DFT results

formula	symmetry	functional	result
TaIr	P4/mmm	DFT-r2SCAN	volume of the conventional unit cell (Z = 1) 31.66 Å³; volume per atom 15.83 Å³
orthorhombic MoAlB4	Immm	DFT-r2SCAN	volume of the conventional unit cell 102.6 Å³; number of atoms in the cell 12
monoclinic Ti2SiGe3	P2/c	BLYP	unit cell volume 203.3 Å³; number of atoms in the cell 12
CsGeP	P3m1	DFT-r2SCAN	unit cell volume (Z = 1) 87.30 Å³
cubic MgHg3S4	P-43m	PET-MAD-S 1.6 (machine-learned potential)	volume of the conventional unit cell (8 atoms) 202.1 Å³
LaScO3	P3m1	MACE-MPA-0 (machine-learned potential)	cell volume (5 atoms) 71.29 Å³
cubic Ir2N	Fm-3m	DFT-r2SCAN	unit cell volume 151.7 Å³; number of atoms in the cell 12; volume per atom 12.64 Å³
HgPbP14	Pnma	DFT-r2SCAN	unit cell volume 1443 Å³; number of atoms in the cell 64; volume per atom 22.54 Å³
monoclinic Si13As9	P2/m	DFT-r2SCAN	unit-cell volume 1121 Å³; number of atoms in the cell 44; volume per atom 25.47 Å³
trigonal HgMg2S2Te	P3m1	DFT-PBEsol	unit cell volume (6 atoms) 158.6 Å³; volume per atom 26.43 Å³
orthorhombic PtAuZn2	Pmm2	DFT-r2SCAN	unit cell volume (Z = 1) 59.44 Å³
cubic AlB3P4	P-43m	TPSS	unit cell volume 111.4 Å³; number of formula units Z 1
cubic Ra2CaPoO6	Fm-3m	DFT-r2SCAN	volume of the unit cell 654.0 Å³; number of atoms in the cell 40
FePtNi6	Fm-3m	PET-OMat-S (machine-learned potential)	unit cell volume (32 atoms) 371.7 Å³
orthorhombic SnSi2	Imma	PET-MAD-S 1.6 (machine-learned potential)	conventional cell volume 295.0 Å³; number of atoms in the cell 12; volume per atom 24.58 Å³
BaPdInSi2	I4mm	SevenNet-l3i5 (machine-learned potential)	cell volume V 225.2 Å³; number of formula units Z 2